| compound | symmetry | method | remark | me* [m_0] |
|---|---|---|---|---|
| Zn2Cd2SeTe3 | Amm2, orthorhombic | TASK | - | 0.16 |
| La2CoHfO6 | P2_1/c, monoclinic | r²SCAN+U | - | 34.00 |
| KLi2Bi | Pmmn, orthorhombic | PBEsol | - | 0.10 |
| BeCdGe2As4 | I-4, tetragonal | GLLB-SC | doubtful | 0.21 |
| Ba2ScAlO5 | Cm, monoclinic | r2SCAN | - | 0.80 |
| LuOH | F-43m, cubic | LDA (VWN) | - | 0.56 |
| Mg3Si6As8 | P4_332, cubic | r2SCAN | - | 0.72 |
| Y2MnGe4O12 | Cmme | r²SCAN+U | - | 0.42 |
| KBaPuO4 | I4mm, tetragonal | r2SCAN | - | 8.40 |
| RbNiIrCl6 | P312, trigonal | r²SCAN+U+rVV10 | - | 25.00 |
| Li2Ca2PAs | P-6m2, hexagonal | PBEsol | - | 0.47 |
| Hg7P4Br6 | P2_1/c, monoclinic | r²SCAN+rVV10 | - | 0.35 |
| AgV(SO4)2 | C2/m, monoclinic | r²SCAN+U | - | 3.40 |
| Sn2AlNbO6 | Pmm2, orthorhombic | r2SCAN | doubtful | 1.00 |
| Sr2GaMoO6 | P2_1/c, monoclinic | r²SCAN+U | - | 1.70 |
| C3H10Cl2N2Pd | Pbcm, orthorhombic | r²SCAN+rVV10 | - | 2.10 |